| Crystal | Symmetry | Method | Result |
|---|---|---|---|
| SrNi3As3 | Pm-3 | DFT (r2SCAN) | cell volume V (Z = 2) 262.4 Å³; volume per atom 18.74 Å³ |
| Ta2NbCN2 | Amm2, no. 38 | PET-MAD-S 1.6 (machine-learned potential) | volume of the conventional unit cell 139.6 Å³; number of atoms in the cell 12 |
| CsSbCl6 | C2/c, no. 15 | r²SCAN+rVV10 | cell volume V (Z = 4) 925.1 Å³ |
| PdNiGeSi | Pmn21, no. 31 | DFT (PBE) | unit-cell volume 115.7 Å³; number of formula units Z 2 |
| AuCu2Sn3 | P-3m1, no. 164 | DFT (PBEsol) | conventional cell volume 235.6 Å³; number of formula units Z 2; volume per atom 19.63 Å³ |
| Sn2O3 | R-3, no. 148 | DFT (LDA) | cell volume V (hexagonal axes, 30 atoms) 487.3 Å³ |
| Hf2BC3 | Imm2, no. 44 | MACE-MPA-0 (machine-learned potential) | volume of the unit cell 109.9 Å³; number of formula units Z 2 |
| Nb2Mo7W5 | Pm | DFT (PBEsol) | cell volume 220.2 Å³; number of formula units Z 1; volume per atom 15.73 Å³ |
| HfTaMoO6 | P42nm, no. 102 | r²SCAN+U+rVV10 | cell volume (Z = 2) 218.0 Å³ |
| CuAl2-type Zr2Ni | - | MACE-MPA-0 (machine-learned potential) | volume of the unit cell (Z = 4) 224.5 Å³ |
| β-TeO3 | - | r²SCAN+rVV10 | unit cell volume (hexagonal axes) 272.4 Å³; number of formula units Z 6 |
| PtSe2 | R-3m, no. 166 | r²SCAN+D3(BJ) | volume of the unit cell (hexagonal axes) 202.6 Å³; number of formula units Z 3 |
| La4PtPd3 | Pmm2 | hybrid DFT (HSE06) | unit cell volume 205.6 Å³; number of atoms in the cell 8 |
| zinc-blende CdSe | F-43m, no. 216 | DFT (r2SCAN) | cell volume 231.3 Å³; number of formula units Z 4; volume per atom 28.91 Å³ |
| RuIrNi4Si6 | Pmm2, no. 25 | DFT (r2SCAN) | conventional cell volume (Z = 1) 144.2 Å³ |
| Be2SiON2 | Cmc21, no. 36 | DFT (r2SCAN) | conventional cell volume 192.2 Å³; number of atoms in the cell 24 |